Computed values

crystal	space group	theory	result
Ba2Pd3CuSn4	P-4m2	r²SCAN	imaginary part of the interband dielectric function at 0.5 eV 67; imaginary part of the interband dielectric function at 0.75 eV 39; imaginary part of the interband dielectric function at 1 eV 26; imaginary part of the interband dielectric function at 1.25 eV 24; imaginary part of the interband dielectric function at 1.5 eV 22; imaginary part of the interband dielectric function at 2 eV 11
Y5In2Ga2	Cmce	r²SCAN	imaginary part of the interband dielectric function at 3 eV 8.9; imaginary part of the interband dielectric function at 5 eV 8.2
Rh3Te4	C2/m	r²SCAN	imaginary part of the interband dielectric function at 0.5 eV 42; imaginary part of the interband dielectric function at 0.75 eV 29; imaginary part of the interband dielectric function at 1 eV 26; imaginary part of the interband dielectric function at 1.25 eV 29; imaginary part of the interband dielectric function at 1.5 eV 25; imaginary part of the interband dielectric function at 2 eV 17
Ni8In2Sb	C2/m	r²SCAN	imaginary part of the interband dielectric function at 3 eV 8.8; imaginary part of the interband dielectric function at 5 eV 9.2
Ca3IrAg	Fmmm	r²SCAN	imaginary part of the interband dielectric function at 0.5 eV 50; imaginary part of the interband dielectric function at 0.75 eV 34; imaginary part of the interband dielectric function at 1 eV 28; imaginary part of the interband dielectric function at 1.25 eV 28; imaginary part of the interband dielectric function at 1.5 eV 19; imaginary part of the interband dielectric function at 2 eV 11
SrAuZnSn2	I-4m2	r²SCAN	imaginary part of the interband dielectric function at 0.5 eV 24; imaginary part of the interband dielectric function at 0.75 eV 19; imaginary part of the interband dielectric function at 1 eV 17; imaginary part of the interband dielectric function at 1.25 eV 19; imaginary part of the interband dielectric function at 1.5 eV 19; imaginary part of the interband dielectric function at 2 eV 20
Sr2MgRh4Ga3	P-4m2	r²SCAN	imaginary part of the interband dielectric function at 3 eV 11; imaginary part of the interband dielectric function at 5 eV 3.6
LaAu4Ge2	P42/mnm	r²SCAN	imaginary part of the interband dielectric function at 0.5 eV 63; imaginary part of the interband dielectric function at 0.75 eV 41; imaginary part of the interband dielectric function at 1 eV 31; imaginary part of the interband dielectric function at 1.25 eV 30; imaginary part of the interband dielectric function at 1.5 eV 27; imaginary part of the interband dielectric function at 2 eV 24
YRuIn2	Cmcm	r²SCAN	imaginary part of the interband dielectric function at 3 eV 18; imaginary part of the interband dielectric function at 5 eV 7.9
Ni2CuAl	Fm-3m	r²SCAN	imaginary part of the interband dielectric function at 3 eV 7.1; imaginary part of the interband dielectric function at 5 eV 7.3
Hf3Pt12Zn	P4/mmm	r²SCAN	imaginary part of the interband dielectric function at 0.5 eV 33; imaginary part of the interband dielectric function at 0.75 eV 18; imaginary part of the interband dielectric function at 1 eV 18; imaginary part of the interband dielectric function at 1.25 eV 21; imaginary part of the interband dielectric function at 1.5 eV 25; imaginary part of the interband dielectric function at 2 eV 43
Sc2PtAg	P4/mmm	r²SCAN	imaginary part of the interband dielectric function at 0.5 eV 40; imaginary part of the interband dielectric function at 0.75 eV 15; imaginary part of the interband dielectric function at 1 eV 10; imaginary part of the interband dielectric function at 1.25 eV 8.6; imaginary part of the interband dielectric function at 1.5 eV 7.1; imaginary part of the interband dielectric function at 2 eV 5.9
Li6MgPb2	P-3m1	r²SCAN	imaginary part of the interband dielectric function at 0.5 eV 21; imaginary part of the interband dielectric function at 0.75 eV 6.2; imaginary part of the interband dielectric function at 1 eV 11; imaginary part of the interband dielectric function at 1.25 eV 40; imaginary part of the interband dielectric function at 1.5 eV 21; imaginary part of the interband dielectric function at 2 eV 20
YGaSi	I41md	r²SCAN	imaginary part of the interband dielectric function at 0.5 eV 72; imaginary part of the interband dielectric function at 0.75 eV 53; imaginary part of the interband dielectric function at 1 eV 34; imaginary part of the interband dielectric function at 1.25 eV 30; imaginary part of the interband dielectric function at 1.5 eV 28; imaginary part of the interband dielectric function at 2 eV 22
Rh3SnH	Pm-3m	r²SCAN	imaginary part of the interband dielectric function at 0.5 eV 22; imaginary part of the interband dielectric function at 0.75 eV 31; imaginary part of the interband dielectric function at 1 eV 34; imaginary part of the interband dielectric function at 1.25 eV 35; imaginary part of the interband dielectric function at 1.5 eV 28; imaginary part of the interband dielectric function at 2 eV 39
Ca2Rh3IrP4	P-4m2	r²SCAN	imaginary part of the interband dielectric function at 3 eV 8.8; imaginary part of the interband dielectric function at 5 eV 6.4